With r²SCAN, we obtain for Ti<sub>2</sub>AlC in #160 a volume of 13.9 Å³/atom.